First-principles data

O12 Te1 Y6 (space group R-3), C dopant on an O site, 18f site at (0.04, 0.18, 0.89) by r²SCAN with HSE06 band edges → (4+/3+) charge transition level above the VBM 1.68 eV, (4+/3+) charge transition level below the CBM 3.07 eV, (+/0) charge transition level above the VBM 3.00 eV, (+/0) charge transition level below the CBM 1.75 eV
aluminum nitride (AlN), Ga–O complex (Ga_Al–O_N) by PBE0 → (+/-) charge transition level above the VBM 4.94 eV
BeSnP2 (space group I-42d), interstitial H by DD-RSH-CAM → (+/-) charge transition level above the VBM 1.20 eV, (+/-) charge transition level below the CBM 0.50 eV
ordered AgGa0.5Al0.5Te2 (space group I-4), Te vacancy defect by r²SCAN+rVV10 with HSE06 band edges → (2+/0) charge transition level above the VBM 0.29 eV, (2+/0) charge transition level below the CBM 1.36 eV, (0/-) charge transition level above the VBM 0.56 eV, (0/-) charge transition level below the CBM 1.08 eV, (-/2-) charge transition level above the VBM 1.13 eV, (-/2-) charge transition level below the CBM 0.51 eV